DFT results

Crystal	Space group	Method	Calculated least direct gap [eV]	Calculated band gap with spin-orbit coupling [eV]	Calculated least direct gap with spin-orbit coupling [eV]
C6H16Cl2P2Sn	P-1, triclinic	HSE06	4.32	4.24	4.29